Computed values

Fe3Ga2 (R-3m)
functional: r2SCAN meta-GGA
unit cell volume (hexagonal axes): 411.0 Å³
number of atoms in the cell: 30

Be₄KLi₂NaP₄ (#12)
functional: PET-OMAD-S+D3(BJ) (machine-learned potential)
unit cell volume (24 atoms): 362.7 Å³

CoGe₄Mn₂NiY₂ (#21)
functional: DFT (PBEsol)
unit cell volume (20 atoms): 318.6 Å³

FePd5 (Cmmm)
functional: EAM (force field)
unit cell volume: 170.9 Å³
number of atoms in the cell: 12
volume per atom: 14.25 Å³